First-principles data

PET-OMat-S (machine-learned potential) predicts that Sc₃HfZr₂Ru₆ (Immm, #71) has a volume of the unit cell (Z = 2) of 405.3 Å³.

PBEsol predicts that TaPd (R-3m) has a unit cell volume (hexagonal axes, Z = 3) of 96.10 Å³.

rVV10 predicts that H₂Cd₂O₃ (P-3m1, #164) has a volume of the conventional unit cell (Z = 1) of 80.45 Å³.

r²SCAN+rVV10 gives VAlSi₃₀C₃₂ (P-43m, #215) a volume of the unit cell of 665.0 Å³ and a number of atoms in the cell of 64.

r²SCAN+D3(BJ) predicts that C₂₈H₂₄N₂O₄Se₄ (P-1, #2) has a conventional cell volume (62 atoms) of 651.0 Å³.

r²SCAN+rVV10 gives rock-salt europium selenide a conventional cell volume (8 atoms) of 224.6 Å³.

HSE06 gives kosmochlor (NaCrSi₂O₆) a unit cell volume (40 atoms) of 421.6 Å³.

r²SCAN+rVV10 gives In₂Ga₂GeSiAs₄ (Imm2, #44) a unit-cell volume of 485.2 Å³ and a number of formula units Z of 2.

r2SCAN gives RuIr₈ (I4/mmm, #139) a conventional cell volume of 253.8 Å³ and a number of formula units Z of 2.

PBEsol predicts that zircon dysprosium vanadate has a cell volume (Z = 4) of 314.9 Å³.

HSE06 predicts that PuIn₃ (Pm-3m, #221) (remark: not the ground state) has a volume of the conventional unit cell (Z = 1) of 100.5 Å³.

r²SCAN+rVV10 predicts that C₃H₉N₃O₂ (P2₁2₁2₁, #19) has a unit cell volume (68 atoms) of 535.2 Å³ and a volume per atom of 7.870 Å³.

PBE+D3(BJ) gives In₄TeSe₂S (R3m, #160) a unit cell volume (hexagonal axes) of 716.1 Å³ and a number of formula units Z of 3.

MACE-MPA-0 (machine-learned potential) predicts that SnGeO4 (I41md) has a cell volume of 268.1 Å³ and a number of formula units Z of 4.

LDA gives MgTiIrAl (F-43m) a unit cell volume (Z = 4) of 231.2 Å³ and a volume per atom of 14.45 Å³.

r²SCAN+D3(BJ) gives C₁₂Cl₈N₄S₂ (C2/m, #12) a cell volume V (52 atoms) of 868.9 Å³ and a volume per atom of 16.71 Å³.